Zr3Lu4O12 (P-1, No. 2) | r2SCAN | total (electronic + ionic) dielectric constant 20.3